Computed values

According to LDA, the (0001) surface of CdO (P63/mmc) (7.1 Å film) has an E_vac − E_CBM of 5.26 eV.
According to r²SCAN, YbReN3 (C2/c) has a hole mass 20° off the ab-plane normal of 9.4 m_e, a m* of holes at 20° from the a-axis of 15 m_e and a hole effective mass along b of 20 m_e.
According to r2SCAN+rVV10 with HSE06 band edges, YCuS2(001) on a SnSe2(0001) substrate has a ΔEv (YCuS2 relative to SnSe2) of 0.34 eV and a ΔEc (YCuS2 relative to SnSe2) of 1.72 eV.
At the PBEsol level, Cu2HgSnSe2Te2 (Fmm2) (-0.5% uniaxial strain along [010]) shows a lowest optical phonon frequency at Γ (imaginary shown as negative) of 33.84 cm^-1.
At the r²SCAN level, Ag3Ga3Sn (P6_3/mmc) shows an interband ε2 at 0.5 eV of 156, an interband ε2 at 0.75 eV of 82, an interband ε2 at 1 eV of 63, an interband ε2 at 1.25 eV of 50, an interband ε2 at 1.5 eV of 35 and an interband ε2 at 2 eV of 19.
According to r2SCAN+rVV10, Rb2CdSnCl6 (R-3) has an in-plane (ab) electron effective mass of 0.40 m_e and an electron effective mass along c of 0.45 m_e.
According to r²SCAN, Zn2InTaN4 (Pmn2_1) has a mean on-site interatomic force constant (IFC) for Zn of 136 N/m, a mean on-site interatomic force constant (IFC) for In of 230 N/m, a mean on-site interatomic force constant (IFC) for Ta of 605 N/m and a mean on-site interatomic force constant (IFC) for N of 258 N/m.
At the r2SCAN+U level, AgMnPO4 (P-1) shows an E_f of -2.01 eV atom⁻¹.
According to HSE06, DyIrSi3 (I4mm) has an undoped electrical conductivity over relaxation time at 300 K of 410 ×10¹⁸ per Ω m s, an undoped electrical conductivity over relaxation time at 600 K of 410 ×10¹⁸ per Ω m s and an undoped electrical conductivity over relaxation time at 900 K of 410 ×10¹⁸ per Ω m s.
According to HSE06 with spin–orbit coupling, AgAlSnTe4 (I-4) has an intrinsic a-axis conductivity normalised by the relaxation time τ at 600 K of 0.00020 ×10¹⁸ per Ω m s, an intrinsic a-axis conductivity normalised by the relaxation time τ at 900 K of 0.0086 ×10¹⁸ per Ω m s, a σc/τ (undoped, 600 K) of 0.00021 ×10¹⁸ per Ω m s and a σc/τ (undoped, 900 K) of 0.0098 ×10¹⁸ per Ω m s.
According to PBEsol, Ta3W2Ru (P4/mmm) has a lowest optical phonon frequency at Γ (imaginary shown as negative) of 80.98 cm^-1, a phonon contribution to the basal-plane electrical resistivity at 300 K of 10.11 micro-ohm cm, a c-axis resistivity due to electron-phonon scattering at 300 K of 13.03 micro-ohm cm, an electron-phonon mass enhancement parameter λ of 0.322 and a mean free path of electrons at 300 K of 11.59 nm.
At the r²SCAN level, Ga3S4 (P-3m1) shows a V/N of 21.3 Å³ per atom.
At the r2SCAN+rVV10 with HSE06 band edges level, Immm Sr2PdO3(001) on R3m BaTiO3(11-20) shows a ΔEv (Sr2PdO3 relative to BaTiO3) of 2.22 eV and a ΔEc (Sr2PdO3 relative to BaTiO3) of 0.586 eV.
According to r²SCAN, GaF3 (Im-3) has a ΔE(VB1–VB2) of 0.00 eV.
According to r²SCAN, Zr2Rh3Au (P-3m1) has an elastic stiffness C11 of 296 GPa, an elastic stiffness C12 of 170 GPa, an elastic stiffness C13 of 122 GPa, an elastic stiffness C33 of 323 GPa, an elastic stiffness C44 of 37.2 GPa and an elastic stiffness C14 of -26.4 GPa.
At the PET-OMat-S (machine-learned potential) level, Ti2FePtNi4Pd4 (P1) shows a bulk modulus of 181 GPa.